First-principles data

Crystal & Symmetry & Method & Remark & Result \\
\hline
Sb2OS2 & Cmc21 & MACE-MPA-0+D3(BJ) (machine-learned potential) & doubtful: it relaxed to a cell whose proportions differ from the given one's by over 8% & unit cell volume 424.1 Å³; number of atoms in the cell 20; volume per atom 21.20 Å³ \\
Ga2O3 & R3m & SCAN & - & volume of the unit cell (hexagonal axes, Z = 3) 152.9 Å³; volume per atom 10.19 Å³ \\
ScTi3Sb4 & P63/mmc & r²SCAN+rVV10 & - & unit cell volume 363.0 Å³; number of formula units Z 2 \\
B2NP & Amm2 & PET-OMat-S+D3(BJ) (machine-learned potential) & - & unit cell volume (24 atoms) 289.2 Å³ \\
Al3Ge & Pm-3m & vdW-DF2 & - & volume of the unit cell 75.27 Å³; number of formula units Z 1 \\
Y2C3N6 & C2/m & PET-OMat-S (machine-learned potential) & - & unit cell volume 285.9 Å³; number of atoms in the cell 22 \\
Ho3P2S & Immm & r2SCAN & - & cell volume (Z = 2) 260.9 Å³ \\
Sr2PdAl2Ga & P-6m2 & OFR2 & - & cell volume (6 atoms) 152.6 Å³ \\
Rh3Co2 & I4/mmm & HSE06 & doubtful & unit cell volume (10 atoms) 133.1 Å³ \\
NiCu2Zn & P4/mmm & PET-OMAD-S (machine-learned potential) & - & unit cell volume 45.61 Å³; number of formula units Z 1 \\
ZrTiO4 & Pmc21 & WC & - & unit-cell volume (12 atoms) 216.3 Å³ \\
L12 PdCu3 & Pm-3m & PBE & - & unit cell volume 51.58 Å³; number of atoms in the cell 4 \\
Y3Sc3ReTe2 & P-62m & PBE & - & conventional cell volume (Z = 1) 224.8 Å³; volume per atom 24.98 Å³ \\
TiCu2Ga & Fm-3m & LDA & - & cell volume V (Z = 4) 203.5 Å³ \\
K2GaScO4 & P2/m & MACE-MPA-0 (machine-learned potential) & - & cell volume (Z = 1) 107.3 Å³; volume per atom 13.42 Å³ \\
CoSnGe & F-43m & LAK & - & volume of the unit cell 213.5 Å³; number of formula units Z 4; volume per atom 17.79 Å³ \\